Computed values

LaAuZn2Ge [I4mm] / r2SCAN meta-GGA / bare Drude plasma energy 4.72 eV / smallest principal Drude plasma energy ħω_p 4.51 eV / lowest volume plasmon energy Ep 12.62 eV / solar absorptance of an opaque sample 44 % / luminous transmittance T_lum for a 10 nm thin film 21 % / hyperbolic window width 0.00 eV
Ir₅Sn₆Bi [I4mm, no. 107] / r2SCAN meta-GGA / bare Drude plasma energy 1.62 eV / smallest principal Drude plasma energy ħω_p 1.48 eV / lowest volume plasmon energy Ep 17.42 eV / solar absorptance of an opaque sample 48 % / luminous transmittance T_lum for a 10 nm thin film 22 % / hyperbolic window width 0.00 eV
MgTiAg2 [Fm-3m] / r2SCAN meta-GGA / bare Drude plasma energy 3.49 eV / lowest volume plasmon energy Ep 9.92 eV / −ε′/ε″ (633 nm) 0.13 / solar absorptance of an opaque sample 44 % / luminous transmittance T_lum for a 10 nm thin film 29 % / interband ε2 averaged over 800–2500 nm 32
YPd₆Sn₄ [P-6m2, no. 187] / r2SCAN meta-GGA / bare Drude plasma energy 3.37 eV / smallest principal Drude plasma energy ħω_p 3.23 eV / lowest volume plasmon energy Ep 13.24 eV / solar absorptance of an opaque sample 42 % / luminous transmittance T_lum for a 10 nm thin film 25 % / hyperbolic window width 0.00 eV
Y₅Ni₂Sb [I4/mcm, no. 140] / r2SCAN meta-GGA / bare Drude plasma energy 2.00 eV / lowest volume plasmon energy Ep 13.37 eV / −ε′/ε″ (633 nm) 0.14 / solar absorptance of an opaque sample 45 % / luminous transmittance T_lum for a 10 nm thin film 33 % / hyperbolic window width 0.00 eV
Sc₂B₃C₂ [Cmmm, no. 65] / r2SCAN meta-GGA / bare Drude plasma energy 4.77 eV / smallest principal Drude plasma energy ħω_p 4.38 eV / lowest volume plasmon energy Ep 12.47 eV / solar absorptance of an opaque sample 52 % / luminous transmittance T_lum for a 10 nm thin film 46 % / hyperbolic window width 0.00 eV
PtGe [C2/m, no. 12] / r2SCAN meta-GGA / bare Drude plasma energy 5.72 eV / smallest principal Drude plasma energy ħω_p 5.44 eV / lowest volume plasmon energy Ep 18.96 eV / solar absorptance of an opaque sample 42 % / luminous transmittance T_lum for a 10 nm thin film 21 % / hyperbolic window width 0.00 eV
Pd₆AgSb [P4/mmm, no. 123] / r2SCAN meta-GGA / bare Drude plasma energy 4.49 eV / −ε′/ε″ (633 nm) 0.44 / solar absorptance of an opaque sample 35 % / luminous transmittance T_lum for a 10 nm thin film 24 % / hyperbolic window width 0.00 eV / interband ε2 averaged over 800–2500 nm 48
SrAg₂O₃ [Pmmn, no. 59] / r2SCAN meta-GGA / bare Drude plasma energy 3.95 eV / smallest principal Drude plasma energy ħω_p 0.35 eV / lowest volume plasmon energy Ep 3.73 eV / onset of interband transitions 1.87 eV / spectral width of the transmission window above the plasmon 0.00 eV / solar absorptance of an opaque sample 57 %
Y5HgSe4 [I4/m] / r²SCAN+rVV10 / bare Drude plasma energy 2.64 eV / smallest principal Drude plasma energy ħω_p 2.53 eV / lowest volume plasmon energy Ep 15.12 eV / −ε′/ε″ (633 nm) 0.17 / solar absorptance of an opaque sample 52 % / luminous transmittance T_lum for a 10 nm thin film 44 %
Zr2TiIr3 [Immm] / r2SCAN meta-GGA / bare Drude plasma energy 3.86 eV / smallest principal Drude plasma energy ħω_p 2.54 eV / lowest volume plasmon energy Ep 15.00 eV / solar absorptance of an opaque sample 45 % / luminous transmittance T_lum for a 10 nm thin film 18 % / hyperbolic window width 0.00 eV
Y₄AgAl₃ [P4/mmm, no. 123] / r2SCAN meta-GGA / bare Drude plasma energy 2.95 eV / smallest principal Drude plasma energy ħω_p 2.49 eV / lowest volume plasmon energy Ep 12.96 eV / −ε′/ε″ (633 nm) 0.10 / solar absorptance of an opaque sample 43 % / luminous transmittance T_lum for a 10 nm thin film 20 %